Task: estimate the DFT-r2SCAN result for Bi2RuFeO6 (R3) (remark: another spin order may be lower).
Answer: magnetic moment 4.87 μB/formula unit

Task: estimate the DFT-r2SCAN result for monoclinic Ti2BiSe (P21/c).
Answer: net magnetic moment 0.00 μB/formula unit

Q: What does DFT-r2SCAN give for orthorhombic Ti12Al3Sb (Pmmm)?
A: The total spin moment per formula unit is 13.47 μB.

Task: estimate the r²SCAN+U result for hexagonal Tb3NiAlO7 (P63) (remark: 4f moments left out; the magnetic order is undecided).
Answer: magnetic moment 2.00 μB per formula unit

Task: estimate the DFT-r2SCAN result for triclinic Co2Pd3O9 (P-1).
Answer: total magnetic moment 0.00 μB/formula unit

Q: What does r²SCAN+rVV10 give for CsMnI3 (Pm-3m)?
A: The magnetic moment is 0.00 μB/formula unit.

Q: What does MS-B86bl give for tetragonal Ni5Co2Sn (I4/mmm) (remark: another spin order may be lower)?
A: The total spin moment is 5.56 μB/formula unit.

Task: estimate the DFT-PBE result for cubic GdMgAgZn (F-43m).
Answer: magnetic moment per formula unit 0.00 μB

Q: What does r²SCAN+U give for columbite-type ZnV2O6?
A: The magnetic moment per formula unit is 0.00 μB.

Task: estimate the r²SCAN+U+rVV10 result for BaMnO(BO3) (Pnma) (remark: the magnetic order is undecided).
Answer: magnetic moment 4.00 μB per formula unit

Task: estimate the DFT-r2SCAN result for zinc-blende AlP (F-43m).
Answer: net magnetic moment 0.00 μB per formula unit

Task: estimate the r²SCAN+U result for monoclinic CaLaFeMoO6 (Pc).
Answer: magnetic moment 3.0 μB/formula unit